| Formula | Space group | Method | Result |
|---|---|---|---|
| RuSe2 | Pnnm | PBEsol | unit-cell volume 107.8 Å³; number of atoms in the cell 6; volume per atom 17.97 Å³ |
| P2 Se5 | P21/c | LAK | unit-cell volume (Z = 4) 842.0 Å³ |
| Ca1 P2 | P21/m | MACE-MPA-0 (machine-learned potential) | unit-cell volume 123.4 Å³; number of formula units Z 2; volume per atom 20.56 Å³ |
| τ2-Cr3Al9Si | - | r²SCAN | unit-cell volume 381.2 Å³; number of atoms in the cell 26 |
| Mo1 S6 W1 | P4/mmm | PBE | unit-cell volume 205.3 Å³; number of formula units Z 1 |
| Hf1 O8 Ti1 V2 | P2 | MACE-MPA-0 (machine-learned potential) | unit-cell volume 147.9 Å³; number of atoms in the cell 12; volume per atom 12.33 Å³ |
| Ag1 O5 Sm1 U1 | Pca21 | r²SCAN | unit-cell volume (Z = 4) 480.6 Å³ |
| Fe6 Ga1 Mg1 | P4/mmm | r²SCAN | unit-cell volume 100.6 Å³; number of atoms in the cell 8 |
| Au2 Pt1 Sn4 | C2/m | r²SCAN+rVV10 | unit-cell volume (14 atoms) 318.2 Å³ |
| Ca1 Ge1 Li2 O4 | I-42m | SevenNet-l3i5 (machine-learned potential) | unit-cell volume 181.6 Å³; number of atoms in the cell 16 |
| In4 O12 Sc1 Y3 | Pm | HSE06 | unit-cell volume (20 atoms) 253.1 Å³ |
| NbMoN2 | P-3m1 | PBEsol | unit-cell volume 40.64 Å³; number of atoms in the cell 4 |
| MnP-type NiGe | - | PBE | unit-cell volume (Z = 4) 109.9 Å³ |
| Ru4 V3 Zn1 | R-3m | PET-OMat-S (machine-learned potential) | unit-cell volume (hexagonal axes, 24 atoms) 325.8 Å³ |
| BeGa2SnAs4 | I-42m | r²SCAN | unit-cell volume (16 atoms) 360.2 Å³ |
| ε-Fe2N-type W2C | - | PBEsol | unit-cell volume 110.9 Å³; number of atoms in the cell 9 |